Calculated properties

* orthorhombic LaYO3(001)/tetragonal HfO2(100) stack: r2SCAN+rVV10 with HSE06 band edges valence-band offset (LaYO3 minus HfO2) -0.0530 eV, conduction-band offset (LaYO3 minus HfO2) -0.00160 eV
* trigonal La2O3(0001)/monoclinic ZnSiO3(100) stack: r2SCAN+rVV10 with HSE06 band edges valence-band offset (La2O3 minus ZnSiO3) 1.18 eV, conduction-band offset (La2O3 minus ZnSiO3) 0.91 eV
* orthorhombic GaO2H(100)/rhombohedral Bi2Te2S(0001) stack: r2SCAN+rVV10 with HSE06 band edges valence-band offset (GaO2H minus Bi2Te2S) -3.44 eV, conduction-band offset (GaO2H minus Bi2Te2S) 1.85 eV
* c-BN(110)/trigonal BaMg2P2(10-11) stack: r2SCAN+rVV10 with HSE06 band edges valence-band offset (BN minus BaMg2P2) -3.20 eV, conduction-band offset (BN minus BaMg2P2) 0.84 eV
* tetragonal AlGaAs2(100) [zincblende (110)]/tetragonal InGaAs2(112) [zincblende (110)] stack, fit 3: r2SCAN+rVV10 with HSE06 band edges (remark: not checked against measurements) valence-band offset (AlGaAs2 minus InGaAs2) -0.42 eV, conduction-band offset (AlGaAs2 minus InGaAs2) 0.77 eV
* rhombohedral CaCO3(10-11)/hexagonal ZnO(11-20) stack: r2SCAN+rVV10 with HSE06 band edges valence-band offset (CaCO3 minus ZnO) -0.836 eV, conduction-band offset (CaCO3 minus ZnO) 3.77 eV
* rhombohedral CsGeI3(11-20)/cubic BaSnO3(110) stack: r2SCAN+rVV10 with HSE06 band edges valence-band offset (CsGeI3 minus BaSnO3) 2.12 eV, conduction-band offset (CsGeI3 minus BaSnO3) 0.600 eV
* Fm-3m CaF2(111) on C2/c LuNbO4(22-1), fit 2: r2SCAN+rVV10 with HSE06 band edges valence-band offset (CaF2 minus LuNbO4) -2.74 eV, conduction-band offset (CaF2 minus LuNbO4) 1.55 eV
* monoclinic YTaO4(010)/rhombohedral RbSmO2(10-14) stack: r2SCAN+rVV10 with HSE06 band edges (remark: 4f levels left out) valence-band offset (YTaO4 minus RbSmO2) -1.35 eV, conduction-band offset (YTaO4 minus RbSmO2) -0.60 eV
* orthorhombic Sr3GeO(010)/scheelite-type ZrGeO4(001) stack: r2SCAN+rVV10 with HSE06 band edges valence-band offset (Sr3GeO minus ZrGeO4) 4.98 eV, conduction-band offset (Sr3GeO minus ZrGeO4) -0.18 eV
* tetragonal AgGaSe2(110)/tetragonal AgAlSe2(110) stack, fit 3: r2SCAN+rVV10 with HSE06 band edges (remark: this method missed its lab check) valence-band offset (AgGaSe2 minus AgAlSe2) 0.32 eV, conduction-band offset (AgGaSe2 minus AgAlSe2) -0.60 eV
* tetragonal ZnP2(001)/tetragonal HfO2(001) stack: r2SCAN+rVV10 with HSE06 band edges valence-band offset (ZnP2 minus HfO2) 3.23 eV, conduction-band offset (ZnP2 minus HfO2) -0.95 eV
* monoclinic ZnSiO3(110)/hexagonal MoTe2(0001) stack: r2SCAN+rVV10 with HSE06 band edges valence-band offset (ZnSiO3 minus MoTe2) -3.78 eV, conduction-band offset (ZnSiO3 minus MoTe2) 0.565 eV
* hexagonal MoTe2(0001)/hexagonal BN(0001) stack: r2SCAN+rVV10 with HSE06 band edges valence-band offset (MoTe2 minus BN) 1.86 eV, conduction-band offset (MoTe2 minus BN) -2.45 eV
* monoclinic Ga2O3(100)/zircon-type HfSiO4(110) stack: r2SCAN+rVV10 with HSE06 band edges valence-band offset (Ga2O3 minus HfSiO4) 1.36 eV, conduction-band offset (Ga2O3 minus HfSiO4) -1.76 eV [measured: the interface of HfSiO4 with Ga2O3: valence band offset = 0.02 eV (Ga2O3's edge is the higher, single crystal, HfSiO4 by ALD, XPS Kraut method), conduction band offset = 2.38 eV (HfSiO4's edge is the higher, ALD-deposited HfSiO4 film, from valence offset and gaps, XPS)]
* P4/nmm SnO(001) on P63/mmc Zr2N2S(0001): r2SCAN+rVV10 with HSE06 band edges valence-band offset (SnO minus Zr2N2S) 1.04 eV, conduction-band offset (SnO minus Zr2N2S) -0.15 eV
* Pnma Sb2Se3(100) on Fd-3m MgAl2O4(110): r2SCAN+rVV10 with HSE06 band edges valence-band offset (Sb2Se3 minus MgAl2O4) 2.24 eV, conduction-band offset (Sb2Se3 minus MgAl2O4) -3.69 eV
* cubic BaZrO3(110)/tetragonal HfO2(001) stack, fit 2: r2SCAN+rVV10 with HSE06 band edges valence-band offset (BaZrO3 minus HfO2) -0.368 eV, conduction-band offset (BaZrO3 minus HfO2) -1.99 eV
* cubic GaAs(100)/monoclinic NdS2(100) stack: r2SCAN+rVV10 with HSE06 band edges (remark: 4f levels left out) valence-band offset (GaAs minus NdS2) 1.18 eV, conduction-band offset (GaAs minus NdS2) 1.46 eV
* GaSe(0001) [P63/mmc]/cubic CsPbF3(110) stack: r2SCAN+rVV10 with HSE06 band edges valence-band offset (GaSe minus CsPbF3) -0.60 eV
* cubic YN(100)/hexagonal MoSe2(0001) stack: r2SCAN+rVV10 with HSE06 band edges valence-band offset (YN minus MoSe2) 0.78 eV, conduction-band offset (YN minus MoSe2) 0.44 eV
* PbFCl-type LaSF(001)/cubic GaAs(100) stack: r2SCAN+rVV10 with HSE06 band edges valence-band offset (LaSF minus GaAs) -2.47 eV, conduction-band offset (LaSF minus GaAs) -1.42 eV
* orthorhombic CaNb2O4(011)/orthorhombic TlI(010) stack: r2SCAN+rVV10 with HSE06 band edges valence-band offset (CaNb2O4 minus TlI) 1.16 eV, conduction-band offset (CaNb2O4 minus TlI) 1.01 eV
* chalcopyrite AgGaTe2(110)/monoclinic HfS3(001) stack: r2SCAN+rVV10 with HSE06 band edges valence-band offset (AgGaTe2 minus HfS3) 1.35 eV, conduction-band offset (AgGaTe2 minus HfS3) 0.472 eV
* monoclinic Ag2SiS3(001)/marcasite-type OsSb2(101) stack: r2SCAN+rVV10 with HSE06 band edges valence-band offset (Ag2SiS3 minus OsSb2) -1.10 eV, conduction-band offset (Ag2SiS3 minus OsSb2) 0.53 eV
* orthorhombic BaZnF4(010)/tetragonal BaTiO3(110) stack: r2SCAN+rVV10 with HSE06 band edges valence-band offset (BaZnF4 minus BaTiO3) -2.53 eV, conduction-band offset (BaZnF4 minus BaTiO3) 1.35 eV
* tetragonal Sr2ZnN2(001)/pyrochlore La2Sn2O7(100) stack: r2SCAN+rVV10 with HSE06 band edges valence-band offset (Sr2ZnN2 minus La2Sn2O7) 2.11 eV, conduction-band offset (Sr2ZnN2 minus La2Sn2O7) -0.706 eV
* rock-salt MgO(100)/cubic ZnSe(110) stack: r2SCAN+rVV10 with HSE06 band edges valence-band offset (MgO minus ZnSe) -0.100 eV, conduction-band offset (MgO minus ZnSe) 4.25 eV
* cubic ZnGa2O4(100)/tetragonal BaZrN2(001) stack: r2SCAN+rVV10 with HSE06 band edges valence-band offset (ZnGa2O4 minus BaZrN2) -3.36 eV, conduction-band offset (ZnGa2O4 minus BaZrN2) -0.93 eV
* tetragonal BaTe2(101)/tetragonal BaSe3(001) stack: r2SCAN+rVV10 with HSE06 band edges valence-band offset (BaTe2 minus BaSe3) 1.09 eV, conduction-band offset (BaTe2 minus BaSe3) 0.316 eV
* P42/mnm TiO2(100) on Pbam PbZrO3(011): r2SCAN+rVV10 with HSE06 band edges valence-band offset (TiO2 minus PbZrO3) -0.863 eV, conduction-band offset (TiO2 minus PbZrO3) -1.02 eV
* Fm-3m SrO(100) on I4/mmm Ba2ZrO4(001): r2SCAN+rVV10 with HSE06 band edges valence-band offset (SrO minus Ba2ZrO4) 0.08 eV, conduction-band offset (SrO minus Ba2ZrO4) 0.25 eV